Calculated properties

## Ba₄SbPO [I4mm]
r2SCAN+SOC results
remark: The undoped crystal's own electrons and holes change the coefficient by 10 μV/K or more up to 10¹⁸ per cm³ at 900 K, and the second set's often at heavier doping and lower temperature too. Those values hang on the gap, and on giving electrons and holes the same relaxation time. r2SCAN usually makes a gap too narrow. HSE06 gives these bands a gap of 1.07 eV
intrinsic electrical conductivity divided by the relaxation time at 600 K: 0.00096 ×10¹⁸ per Ω m s
intrinsic electrical conductivity divided by the relaxation time at 900 K: 0.025 ×10¹⁸ per Ω m s

## amorphous Si60Al32Zr8 oxynitride with 51% N
r2SCAN+rVV10 results
remark: a learned potential made the glass
mass per unit volume: 3.19 g cm⁻³

## Ni₃Pt₂ [Fdd2]
r²SCAN results
magnitude of the Ni spin magnetic moment with spin-orbit coupling: 0.87 μB
magnitude of the Pt spin magnetic moment with spin-orbit coupling: 0.34 μB
spin contribution to the total magnetic moment with SOC: 3.08 μB per formula unit

## Hg3STe2 [Cmc21], (100) surface, 20.0 Å film
HSE03 results
calculated band-gap energy: 0.6 eV

## Ni₃S₂(10-11) grown on SrTiN₂(001)
r2SCAN+rVV10 results
minimum distance across the interface d_min: 1.86 angstrom
interfacial dipole: 2.65 eV

## Sc₂BiSe [R-3m]
PBEsol results
modulus of elasticity in shear: 42 GPa
E: 107 GPa

## CsInF₃ [Fm-3m]
PBEsol results
V/N: 20 Å³ per atom

## Sc₆SbAs₅ [C2/m]
r²SCAN results
free-carrier plasma energy without interband screening: 2.63 eV
first (lowest) plasmon energy: 0.62 eV
transparency bandwidth above the plasmon resonance: 0.00 eV
percentage of solar radiation absorbed by an opaque slab: 57 %
T_vis of a 10 nm film: 30 %
width of the hyperbolic frequency range: 0.00 eV

## MnCo₃Pt₂Ni₂ [P-4m2], 8 GPa
HSE06 results
V/N: 12 Å³ per atom

## Y₃AlSb₄ [R3m]
SevenNet-0 (machine-learned potential) results
lowest ω_opt(Γ) (< 0 if imaginary): 14.44 cm⁻¹

## CdGeAsP [I2₁2₁2₁], point defect In_Cd
r2SCAN with HSE06 band edges results
donor ionization energy (+/0): 0.00 eV

## YAl₃N₄ [Cm]
the RPA on the bulk modulus (on r2SCAN's orbitals) results
bulk modulus in the random-phase approximation: 163.9 GPa

## Li₂O(111) grown on MoSe₂(0001)
r2SCAN+rVV10 results
work of separation (WoS): 0.379 J/m^2
minimum distance across the interface d_min: 3.12 angstrom
interfacial dipole: -0.649 eV

## RuIn₃ [P4₂/mnm]
PBE0 results
V/N: 22 Å³ per atom

## Ca₄MgTa₃N₈ [R-3m]
r²SCAN results
ρλ along the worst axis: 30.1 ×10⁻¹⁶ Ω m²

## KNF6 [R-3m]
r²SCAN results
average net Bader charge per K atom: 0.93 e
average net Bader charge per N atom: 1.11 e
average net Bader charge per F atom: -0.34 e

## P63/mmc Co(10-11) on I-42d AgInSe2(110)
r2SCAN+rVV10 results
remark: this method failed a lab check: work of separation
work of separation (WoS): 1.75 J/m^2

## CaAl₁₂Si₄O₂₇ [P-3]
r²SCAN results
K_0: 225 GPa

## Na₂LiScF₆ [P2₁/c]
HSE06 results
calculated band-gap energy: 9.7 eV

## Cs₃LiTi₇O₁₆ [P1], point defect V_O, at (0.15, 0.44, 0.23) on Wyckoff site 1a, growth optimized to form this defect
r2SCAN with HSE06 band edges results
remark: further charges may be stable
formation energy E_f of the defect with charge +2 for a Fermi level at the top of the valence band: -6.44 eV
formation energy E_f of the defect with charge +1 for a Fermi level at the top of the valence band: -2.90 eV

## Mg2SO [Cmmm], +1.8% shear strain between [010] and [100]
r2SCAN+D3(BJ)-ATM results
elastic strain energy: 0.245 meV per atom
shear component of the stress tensor: 0.257 GPa

## K₃SeO₄H [P-43m]
PBEsol results
formation energy from the elements: -1.2 eV per atom

## Ta5Cr2 [C2/m], on the lattice of Ta5Mo2
r²SCAN results
K_0: 167 GPa

## Lu₃CuSiS₇ [P6₃]
r²SCAN results
formation energy from the elements: -1.7 eV per atom

## Ba₂Gd(CO₃)₂F₃ [Pbcn], absolute temperature 600 K
r²SCAN results
third-order force as a percentage of the second-order force for classical thermal displacements: 20
percentage share of four-phonon interactions in the scattering of heat-conducting phonons: 27
100 × κ_C/(κ_P + κ_C): 45

## C₁₈H₁₀F₂N₂Se₄ [P-1]
SevenNet-l3i5 (machine-learned potential) results
remark: doubtful: it includes the strain energy of another functional's geometry
formation energy from the elements: -0.1 eV per atom

## SrAg2SiS4 [I222]
G0W0 from r2SCAN (with r2SCAN's spin-orbit coupling added) results
calculated direct QP gap (G₀W₀+SOC): 2.48 eV
calculated energy difference between the lowest direct and fundamental quasiparticle gaps (G₀W₀ including spin–orbit coupling): 0.58 eV

## RbMnHP₃O₁₀ [C2]
r2SCAN+U results
magnetic polarization J: 0.21 T

## YCoCuSi₂ [I-4m2]
r²SCAN results
absorptive part of the interband relative permittivity at 0.5 eV: 31
absorptive part of the interband relative permittivity at 0.75 eV: 31
absorptive part of the interband relative permittivity at 1 eV: 25
absorptive part of the interband relative permittivity at 1.25 eV: 20
absorptive part of the interband relative permittivity at 1.5 eV: 18
absorptive part of the interband relative permittivity at 2 eV: 16

## CaV₄O₈ [Cm]
GW (G0W0 from r2SCAN) results
Z factor at the valence band edge: 0.59
Z_CBM: 0.59

## ZrSnO₄ [C2/c], free carriers (electrons)
HSE06+SOC results
maximum PF/τ at 300 K: 7.1 ×10¹⁰ W/(m K² s)
maximum PF/τ at 600 K: 19 ×10¹⁰ W/(m K² s)
maximum PF/τ at 900 K: 34 ×10¹⁰ W/(m K² s)

## CaS₂O₃·6H₂O [P-1]
r2SCAN+rVV10 results
energy offset between the first and second valence bands: 0.00 eV